{"compound": "Li3TeSe3Cl", "space_group": "R3m", "method": "r2SCAN+rVV10", "average Bader volume of Li [Å³]": 3.8, "average Bader volume of Te [Å³]": 32.5, "average Bader volume of Se [Å³]": 41.1, "average Bader volume of Cl [Å³]": 35.0}
{"compound": "Np2LiNa3N6", "space_group": "C2/m", "method": "r²SCAN", "energy spacing of the two uppermost valence bands [eV]": 0.16}
{"compound": "C4H12N6O3", "space_group": "P-1", "method": "r2SCAN+rVV10", "ratio of bulk modulus to shear modulus": 2.16, "vl [km s⁻¹]": 3.98, "transverse sound velocity [km s⁻¹]": 2.13, "mean sound speed [km s⁻¹]": 2.38, "Debye characteristic temperature [K]": 347, "minimum lattice contribution to the thermal conductivity [W m⁻¹ K⁻¹]": 1.1}
{"compound": "Ti2Nb2VB6", "space_group": "Cmmm", "method": "r²SCAN", "N_3d(EF) of Ti in states/(eV·Ti atom)": 0.36, "N_4d(EF) of Nb in states/(eV·Nb atom)": 0.35, "N_3d(EF) of V in states/(eV·V atom)": 0.56, "N_2p(EF) of B in states/(eV·B atom)": 0.035}
{"compound": "Al8Sn", "space_group": "I4/mmm", "method": "HSE", "mean density of states in a window of roughly ±0.2 eV centred on EF [states/eV per atom]": 0.361}
{"compound": "MgCsH3", "space_group": "R-3m", "system": "lithium incorporated on the magnesium sublattice (Li_Mg), equilibrated with the material's decomposition phases, lattice site 6c (0, 0, 0.38)", "method": "r2SCAN with HSE06 band edges", "E_form at the VBM (q = +1) [eV]": -0.64, "E_form at the VBM (q = 0) [eV]": 2.23, "E_form at the VBM (q = -1) [eV]": 3.40}
{"compound": "AgLaBaTe3", "space_group": "Cmcm", "system": "(011) face, outermost layer Ag, subsurface Te", "method": "r2SCAN+rVV10", "outward shift δz of outer Ag atoms with respect to mid-slab [Å]": -0.39}
{"compound": "Zn5Te4Se", "space_group": "Imm2", "system": "(152) face", "method": "r2SCAN+rVV10", "surface energy γ [J m⁻²]": 0.45}